r2SCAN run on orthorhombic WPt (Amm2) finished: N_5d(E_F) of W in states/(eV·W atom) = 0.68, N_5d(E_F) of Pt in states/(eV·Pt atom) = 0.32
r2SCAN run on orthorhombic ordered Zr₁.₅Ti₀.₅Sb (Immm) finished: N_4d(E_F) of Zr in states/(eV·Zr atom) = 0.50, N_3d(E_F) of Ti in states/(eV·Ti atom) = 0.38, N_5s(E_F) of Sb in states/(eV·Sb atom) = 0.005, N_5p(E_F) of Sb in states/(eV·Sb atom) = 0.054
r2SCAN run on orthorhombic Pd₂ZnSi (Cmcm) finished: N_4d(E_F) of Pd in states/(eV·Pd atom) = 0.15, N_3d(E_F) of Zn in states/(eV·Zn atom) = 0.005, N_3p(E_F) of Si in states/(eV·Si atom) = 0.28
r2SCAN+rVV10 run on SrZn2Bi2 (I4/mmm) finished: N_4d(E_F) of Sr in states/(eV·Sr atom) = 0.16, N_3d(E_F) of Zn in states/(eV·Zn atom) = 0.005, N_6s(E_F) of Bi in states/(eV·Bi atom) = 0.026, N_6p(E_F) of Bi in states/(eV·Bi atom) = 0.34
r2SCAN run on cubic Sr₇Cu₄₄As₂₃ (Fm3̄m) finished: N_4d(E_F) of Sr in states/(eV·Sr atom) = 0.14, N_3d(E_F) of Cu in states/(eV·Cu atom) = 0.18, N_4s(E_F) of As in states/(eV·As atom) = 0.019, N_4p(E_F) of As in states/(eV·As atom) = 0.59
r2SCAN run on tetragonal Mn₄Pt₁₅Zn (P4/mmm) finished: N_3d(E_F) of Mn in states/(eV·Mn atom) = 0.23, N_5d(E_F) of Pt in states/(eV·Pt atom) = 0.80, N_3d(E_F) of Zn in states/(eV·Zn atom) = 0.012
r2SCAN run on orthorhombic HfTiN (Cmmm) finished: N_5d(E_F) of Hf in states/(eV·Hf atom) = 0.46, N_3d(E_F) of Ti in states/(eV·Ti atom) = 0.64, N_2p(E_F) of N in states/(eV·N atom) = 0.072
r2SCAN run on monoclinic Ni₂GaGe (P2₁) finished: N_3d(E_F) of Ni in states/(eV·Ni atom) = 0.47, N_4s(E_F) of Ga in states/(eV·Ga atom) = 0.064, N_4p(E_F) of Ga in states/(eV·Ga atom) = 0.23, N_4s(E_F) of Ge in states/(eV·Ge atom) = 0.084, N_4p(E_F) of Ge in states/(eV·Ge atom) = 0.28
r2SCAN run on Ti6Ir5Cu (Immm) finished: N_3d(E_F) of Ti in states/(eV·Ti atom) = 1.24, N_5d(E_F) of Ir in states/(eV·Ir atom) = 0.39, N_3d(E_F) of Cu in states/(eV·Cu atom) = 0.14
r2SCAN+rVV10 run on LaScSb2 (R-3m) finished: N_5d(E_F) of La in states/(eV·La atom) = 0.16, N_4f(E_F) of La in states/(eV·La atom) = 0.033, N_3d(E_F) of Sc in states/(eV·Sc atom) = 0.13, N_5s(E_F) of Sb in states/(eV·Sb atom) = 0.001, N_5p(E_F) of Sb in states/(eV·Sb atom) = 0.093
r2SCAN run on HfRuPt2 (P4/mmm) finished: N_5d(E_F) of Hf in states/(eV·Hf atom) = 0.19, N_4d(E_F) of Ru in states/(eV·Ru atom) = 1.06, N_5d(E_F) of Pt in states/(eV·Pt atom) = 0.42
r2SCAN run on tetragonal Ru₄Rh₅ (I4/mmm) finished: N_4d(E_F) of Ru in states/(eV·Ru atom) = 0.86, N_4d(E_F) of Rh in states/(eV·Rh atom) = 0.83
r2SCAN run on rhombohedral ordered MnCo₂Ga₀.₇₅Al₀.₂₅ (R3̄m) finished: N_3d(E_F) of Mn in states/(eV·Mn atom) = 0.35, N_3d(E_F) of Co in states/(eV·Co atom) = 0.43, N_4s(E_F) of Ga in states/(eV·Ga atom) = 0.019, N_4p(E_F) of Ga in states/(eV·Ga atom) = 0.18, N_3p(E_F) of Al in states/(eV·Al atom) = 0.10
r2SCAN+rVV10 run on hexagonal Cs₆VAs₄ (P6₃mc) finished: N_3d(E_F) of V in states/(eV·V atom) = 0.047, N_4s(E_F) of As in states/(eV·As atom) = 0.001, N_4p(E_F) of As in states/(eV·As atom) = 1.57
r2SCAN+rVV10 run on monoclinic La₆Ge₂AsSe₃ (C2/m) finished: N_5d(E_F) of La in states/(eV·La atom) = 0.31, N_4f(E_F) of La in states/(eV·La atom) = 0.042, N_4s(E_F) of Ge in states/(eV·Ge atom) = 0.001, N_4p(E_F) of Ge in states/(eV·Ge atom) = 0.11, N_4s(E_F) of As in states/(eV·As atom) = 0.001, N_4p(E_F) of As in states/(eV·As atom) = 0.045
r2SCAN run on orthorhombic Zr₂Fe₃Si₄ (Cmce) finished: N_4d(E_F) of Zr in states/(eV·Zr atom) = 0.49, N_3d(E_F) of Fe in states/(eV·Fe atom) = 0.64, N_3p(E_F) of Si in states/(eV·Si atom) = 0.12
r2SCAN run on cubic TiFeRuIr (F4̄3m) finished: N_3d(E_F) of Ti in states/(eV·Ti atom) = 0.24, N_3d(E_F) of Fe in states/(eV·Fe atom) = 0.19, N_4d(E_F) of Ru in states/(eV·Ru atom) = 0.16, N_5d(E_F) of Ir in states/(eV·Ir atom) = 0.12
r2SCAN run on Sc5Mg2Pd2Ga (P4/mbm) finished: N_3d(E_F) of Sc in states/(eV·Sc atom) = 1.14, N_4d(E_F) of Pd in states/(eV·Pd atom) = 0.059, N_4s(E_F) of Ga in states/(eV·Ga atom) = 0.016, N_4p(E_F) of Ga in states/(eV·Ga atom) = 0.39
r2SCAN run on orthorhombic Sc₆SiTe₂ (Pnma) finished: N_3d(E_F) of Sc in states/(eV·Sc atom) = 0.77, N_3p(E_F) of Si in states/(eV·Si atom) = 0.067, N_5s(E_F) of Te in states/(eV·Te atom) = 0.004, N_5p(E_F) of Te in states/(eV·Te atom) = 0.038
r2SCAN run on Ti2NiPt2CuZn2 (P-4m2) finished: N_3d(E_F) of Ti in states/(eV·Ti atom) = 1.08, N_3d(E_F) of Ni in states/(eV·Ni atom) = 0.58, N_5d(E_F) of Pt in states/(eV·Pt atom) = 0.22, N_3d(E_F) of Cu in states/(eV·Cu atom) = 0.20, N_3d(E_F) of Zn in states/(eV·Zn atom) = 0.008
r2SCAN+U run on trigonal Ba₂NiOsO₆ (P3̄m1) finished: N_5d(E_F) of Ba in states/(eV·Ba atom) = 0.094, N_3d(E_F) of Ni in states/(eV·Ni atom) = 0.10, N_5d(E_F) of Os in states/(eV·Os atom) = 2.36, N_2p(E_F) of O in states/(eV·O atom) = 0.42
r2SCAN run on hexagonal Ca₂Ni₁₂Ge₇ (P6̄) finished: N_3d(E_F) of Ca in states/(eV·Ca atom) = 0.49, N_3d(E_F) of Ni in states/(eV·Ni atom) = 0.69, N_4s(E_F) of Ge in states/(eV·Ge atom) = 0.066, N_4p(E_F) of Ge in states/(eV·Ge atom) = 0.43
r2SCAN run on Zr4Ta3 (P6/mmm) finished: N_4d(E_F) of Zr in states/(eV·Zr atom) = 1.22, N_5d(E_F) of Ta in states/(eV·Ta atom) = 0.93
r2SCAN run on hexagonal Cu₂InGa₂ (P6₃/mmc) finished: N_3d(E_F) of Cu in states/(eV·Cu atom) = 0.088, N_5s(E_F) of In in states/(eV·In atom) = 0.099, N_5p(E_F) of In in states/(eV·In atom) = 0.34, N_4s(E_F) of Ga in states/(eV·Ga atom) = 0.073, N_4p(E_F) of Ga in states/(eV·Ga atom) = 0.44